Calculated properties

| crystal | space group | functional | result |
|---|---|---|---|
| Hf4GeAs | P4/mcc, tetragonal | r2SCAN | plasma frequency ω_p 3.84 eV; rms Fermi velocity ⟨v_F²⟩^(1/2) 5.66 ×10⁵ m/s; ρ_0λ product 20.4 ×10⁻¹⁶ Ω m²; smallest principal plasma frequency 2.31 eV; highest plasma frequency ω_p in any direction 5.80 eV; ρ × λ (best axis) 9.68 ×10⁻¹⁶ Ω m² |
| Nb2ZrSb | Cmcm, orthorhombic | r2SCAN | plasma frequency ω_p 3.34 eV; rms Fermi velocity ⟨v_F²⟩^(1/2) 3.96 ×10⁵ m/s; ρ_0λ product 19.3 ×10⁻¹⁶ Ω m²; smallest principal plasma frequency 2.35 eV; highest plasma frequency ω_p in any direction 4.00 eV; ρ × λ (best axis) 13.3 ×10⁻¹⁶ Ω m² |
| Ga9Sr5 | R-3m, rhombohedral | r2SCAN | plasma frequency ω_p 3.40 eV; rms Fermi velocity ⟨v_F²⟩^(1/2) 5.90 ×10⁵ m/s; ρ_0λ product 26.7 ×10⁻¹⁶ Ω m²; smallest principal plasma frequency 1.38 eV; highest plasma frequency ω_p in any direction 4.05 eV; ρ × λ (best axis) 19.3 ×10⁻¹⁶ Ω m² |
| RuIrGaGe | F-43m | r2SCAN | plasma frequency ω_p 4.14 eV; rms Fermi velocity ⟨v_F²⟩^(1/2) 8.76 ×10⁵ m/s; ρ_0λ product 27.5 ×10⁻¹⁶ Ω m² |
| AuCuPtSc | I-4m2, tetragonal | r2SCAN | plasma frequency ω_p 4.87 eV; rms Fermi velocity ⟨v_F²⟩^(1/2) 6.32 ×10⁵ m/s; ρ_0λ product 14.1 ×10⁻¹⁶ Ω m²; smallest principal plasma frequency 4.33 eV; highest plasma frequency ω_p in any direction 5.81 eV; ρ × λ (best axis) 9.37 ×10⁻¹⁶ Ω m² |
| InCa5 | P4/mmm, tetragonal | r2SCAN | plasma frequency ω_p 3.52 eV; rms Fermi velocity ⟨v_F²⟩^(1/2) 5.11 ×10⁵ m/s; ρ_0λ product 22.2 ×10⁻¹⁶ Ω m²; smallest principal plasma frequency 3.44 eV; highest plasma frequency ω_p in any direction 3.56 eV; ρ × λ (best axis) 21.0 ×10⁻¹⁶ Ω m² |
| La2Rh3CuSi4 | P-4m2 | r2SCAN | plasma frequency ω_p 4.17 eV; rms Fermi velocity ⟨v_F²⟩^(1/2) 4.14 ×10⁵ m/s; ρ_0λ product 12.6 ×10⁻¹⁶ Ω m²; smallest principal plasma frequency 2.52 eV; highest plasma frequency ω_p in any direction 4.78 eV; ρ × λ (best axis) 9.70 ×10⁻¹⁶ Ω m² |
| GaLa4Te2Se | P2/m, monoclinic | r²SCAN+rVV10 | plasma frequency ω_p 2.83 eV; rms Fermi velocity ⟨v_F²⟩^(1/2) 4.46 ×10⁵ m/s; ρ_0λ product 29.2 ×10⁻¹⁶ Ω m²; smallest principal plasma frequency 2.69 eV; highest plasma frequency ω_p in any direction 2.98 eV; ρ × λ (best axis) 28.0 ×10⁻¹⁶ Ω m² |
| Sc2Y2Si2O | I4/mmm, tetragonal | r2SCAN | plasma frequency ω_p 2.49 eV; rms Fermi velocity ⟨v_F²⟩^(1/2) 3.59 ×10⁵ m/s; ρ_0λ product 29.8 ×10⁻¹⁶ Ω m²; smallest principal plasma frequency 2.23 eV; highest plasma frequency ω_p in any direction 2.61 eV; ρ × λ (best axis) 27.4 ×10⁻¹⁶ Ω m² |
| MoScGe | Pnma, orthorhombic | r2SCAN | plasma frequency ω_p 2.98 eV; rms Fermi velocity ⟨v_F²⟩^(1/2) 3.67 ×10⁵ m/s; ρ_0λ product 21.1 ×10⁻¹⁶ Ω m²; smallest principal plasma frequency 2.43 eV; highest plasma frequency ω_p in any direction 3.57 eV; ρ × λ (best axis) 14.1 ×10⁻¹⁶ Ω m² |
| BiSnAg2 | P4/mmm, tetragonal | r2SCAN | plasma frequency ω_p 7.04 eV; rms Fermi velocity ⟨v_F²⟩^(1/2) 11.0 ×10⁵ m/s; ρ_0λ product 11.5 ×10⁻¹⁶ Ω m²; smallest principal plasma frequency 6.47 eV; highest plasma frequency ω_p in any direction 7.31 eV; ρ × λ (best axis) 10.5 ×10⁻¹⁶ Ω m² |
| Sn8PtLa4 | Pmm2, orthorhombic | r2SCAN | plasma frequency ω_p 3.31 eV; rms Fermi velocity ⟨v_F²⟩^(1/2) 5.85 ×10⁵ m/s; ρ_0λ product 27.8 ×10⁻¹⁶ Ω m²; smallest principal plasma frequency 1.37 eV; highest plasma frequency ω_p in any direction 4.24 eV; ρ × λ (best axis) 17.6 ×10⁻¹⁶ Ω m² |
| WHf2Si2 | P4/mbm, tetragonal | r2SCAN | plasma frequency ω_p 2.54 eV; rms Fermi velocity ⟨v_F²⟩^(1/2) 4.13 ×10⁵ m/s; ρ_0λ product 33.4 ×10⁻¹⁶ Ω m²; smallest principal plasma frequency 2.43 eV; highest plasma frequency ω_p in any direction 2.59 eV; ρ × λ (best axis) 33.3 ×10⁻¹⁶ Ω m² |
| Sn6Au3Ba2 | P-62m, hexagonal | r2SCAN | plasma frequency ω_p 2.98 eV; rms Fermi velocity ⟨v_F²⟩^(1/2) 5.50 ×10⁵ m/s; ρ_0λ product 34.0 ×10⁻¹⁶ Ω m²; smallest principal plasma frequency 2.70 eV; highest plasma frequency ω_p in any direction 3.47 eV; ρ × λ (best axis) 25.5 ×10⁻¹⁶ Ω m² |
| PdLaLiGe2 | I-4m2, tetragonal | r2SCAN | plasma frequency ω_p 4.71 eV; rms Fermi velocity ⟨v_F²⟩^(1/2) 6.40 ×10⁵ m/s; ρ_0λ product 14.6 ×10⁻¹⁶ Ω m²; smallest principal plasma frequency 4.28 eV; highest plasma frequency ω_p in any direction 5.46 eV; ρ × λ (best axis) 10.9 ×10⁻¹⁶ Ω m² |
| AlGaY2Ge | Pmmn, orthorhombic | r2SCAN | plasma frequency ω_p 2.68 eV; rms Fermi velocity ⟨v_F²⟩^(1/2) 4.27 ×10⁵ m/s; ρ_0λ product 31.9 ×10⁻¹⁶ Ω m²; smallest principal plasma frequency 2.49 eV; highest plasma frequency ω_p in any direction 2.78 eV; ρ × λ (best axis) 30.1 ×10⁻¹⁶ Ω m² |
| RuIr5Ga4 | P4/mmm | r2SCAN | plasma frequency ω_p 5.46 eV; rms Fermi velocity ⟨v_F²⟩^(1/2) 5.84 ×10⁵ m/s; ρ_0λ product 10.6 ×10⁻¹⁶ Ω m²; smallest principal plasma frequency 5.37 eV; highest plasma frequency ω_p in any direction 5.50 eV; ρ × λ (best axis) 10.6 ×10⁻¹⁶ Ω m² |
| Co9TbSi4 | I4/mcm, tetragonal | r2SCAN | plasma frequency ω_p 2.35 eV; rms Fermi velocity ⟨v_F²⟩^(1/2) 2.92 ×10⁵ m/s; ρ_0λ product 29.5 ×10⁻¹⁶ Ω m²; smallest principal plasma frequency 2.25 eV; highest plasma frequency ω_p in any direction 2.52 eV; ρ × λ (best axis) 25.8 ×10⁻¹⁶ Ω m² |
| MnN | P6_3/mmc, hexagonal | r2SCAN | plasma frequency ω_p 3.33 eV; rms Fermi velocity ⟨v_F²⟩^(1/2) 3.21 ×10⁵ m/s; ρ_0λ product 15.0 ×10⁻¹⁶ Ω m²; smallest principal plasma frequency 2.69 eV; highest plasma frequency ω_p in any direction 4.33 eV; ρ × λ (best axis) 8.92 ×10⁻¹⁶ Ω m² |
| ZnRhNb2 | P4/mmm, tetragonal | r2SCAN | plasma frequency ω_p 5.89 eV; rms Fermi velocity ⟨v_F²⟩^(1/2) 5.49 ×10⁵ m/s; ρ_0λ product 8.32 ×10⁻¹⁶ Ω m²; smallest principal plasma frequency 5.56 eV; highest plasma frequency ω_p in any direction 6.05 eV; ρ × λ (best axis) 7.48 ×10⁻¹⁶ Ω m² |
| B2 PtSc | Pm-3m, cubic | r2SCAN | plasma frequency ω_p 7.49 eV; rms Fermi velocity ⟨v_F²⟩^(1/2) 8.37 ×10⁵ m/s; ρ_0λ product 7.48 ×10⁻¹⁶ Ω m² |
| Zr2ZnAl2 | C2/m | r2SCAN | plasma frequency ω_p 2.69 eV; rms Fermi velocity ⟨v_F²⟩^(1/2) 2.80 ×10⁵ m/s; ρ_0λ product 21.3 ×10⁻¹⁶ Ω m²; smallest principal plasma frequency 2.19 eV; highest plasma frequency ω_p in any direction 3.21 eV; ρ × λ (best axis) 15.5 ×10⁻¹⁶ Ω m² |
| ScGa | Cmmm | r2SCAN | plasma frequency ω_p 3.52 eV; rms Fermi velocity ⟨v_F²⟩^(1/2) 4.46 ×10⁵ m/s; ρ_0λ product 20.3 ×10⁻¹⁶ Ω m²; smallest principal plasma frequency 3.19 eV; highest plasma frequency ω_p in any direction 4.02 eV; ρ × λ (best axis) 16.9 ×10⁻¹⁶ Ω m² |
| Pd5Mg2P | Pbam, orthorhombic | r2SCAN | plasma frequency ω_p 3.52 eV; rms Fermi velocity ⟨v_F²⟩^(1/2) 4.37 ×10⁵ m/s; ρ_0λ product 18.8 ×10⁻¹⁶ Ω m²; smallest principal plasma frequency 3.03 eV; highest plasma frequency ω_p in any direction 3.95 eV; ρ × λ (best axis) 14.7 ×10⁻¹⁶ Ω m² |
| LaCaTe2 | P6_3/mmc, hexagonal | r²SCAN+rVV10 | plasma frequency ω_p 0.67 eV; rms Fermi velocity ⟨v_F²⟩^(1/2) 2.25 ×10⁵ m/s; ρ_0λ product 257 ×10⁻¹⁶ Ω m²; smallest principal plasma frequency 0.66 eV; highest plasma frequency ω_p in any direction 0.68 eV; ρ × λ (best axis) 232 ×10⁻¹⁶ Ω m² |
| Ni2Se3 | P-31c, trigonal | r2SCAN | plasma frequency ω_p 2.54 eV; rms Fermi velocity ⟨v_F²⟩^(1/2) 3.20 ×10⁵ m/s; ρ_0λ product 28.4 ×10⁻¹⁶ Ω m²; smallest principal plasma frequency 2.25 eV; highest plasma frequency ω_p in any direction 3.02 eV; ρ × λ (best axis) 21.2 ×10⁻¹⁶ Ω m² |
| Cu4PdNi | P4/mmm, tetragonal | r2SCAN | plasma frequency ω_p 5.96 eV; rms Fermi velocity ⟨v_F²⟩^(1/2) 6.89 ×10⁵ m/s; ρ_0λ product 9.80 ×10⁻¹⁶ Ω m²; smallest principal plasma frequency 5.86 eV; highest plasma frequency ω_p in any direction 6.01 eV; ρ × λ (best axis) 9.39 ×10⁻¹⁶ Ω m² |
| Pt5Al | Cmmm | r2SCAN | plasma frequency ω_p 4.77 eV; rms Fermi velocity ⟨v_F²⟩^(1/2) 3.97 ×10⁵ m/s; ρ_0λ product 10.2 ×10⁻¹⁶ Ω m²; smallest principal plasma frequency 4.18 eV; highest plasma frequency ω_p in any direction 5.27 eV; ρ × λ (best axis) 8.68 ×10⁻¹⁶ Ω m² |
| Al4Pd4Ca3 | I-43m, cubic | r2SCAN | plasma frequency ω_p 3.67 eV; rms Fermi velocity ⟨v_F²⟩^(1/2) 4.83 ×10⁵ m/s; ρ_0λ product 18.5 ×10⁻¹⁶ Ω m² |
| TcAg2NaCl8 | P2/m, monoclinic | r²SCAN+rVV10 | plasma frequency ω_p 0.59 eV; rms Fermi velocity ⟨v_F²⟩^(1/2) 1.35 ×10⁵ m/s; ρ_0λ product 214 ×10⁻¹⁶ Ω m²; smallest principal plasma frequency 0.25 eV; highest plasma frequency ω_p in any direction 0.83 eV; ρ × λ (best axis) 133 ×10⁻¹⁶ Ω m² |
| Bi3In4Mg | P-1, triclinic | r²SCAN+rVV10 | plasma frequency ω_p 4.18 eV; rms Fermi velocity ⟨v_F²⟩^(1/2) 7.39 ×10⁵ m/s; ρ_0λ product 22.3 ×10⁻¹⁶ Ω m²; smallest principal plasma frequency 2.93 eV; highest plasma frequency ω_p in any direction 5.62 eV; ρ × λ (best axis) 13.6 ×10⁻¹⁶ Ω m² |
| Al4Rh2Zr5 | Pbam, orthorhombic | r2SCAN | plasma frequency ω_p 2.62 eV; rms Fermi velocity ⟨v_F²⟩^(1/2) 3.56 ×10⁵ m/s; ρ_0λ product 27.6 ×10⁻¹⁶ Ω m²; smallest principal plasma frequency 1.33 eV; highest plasma frequency ω_p in any direction 3.81 eV; ρ × λ (best axis) 14.3 ×10⁻¹⁶ Ω m² |